Calculated properties

rutile TiO2 (P42/mnm, no. 136) / DFT-LDA / unit cell volume 60.55 Å³ / number of atoms in the cell 6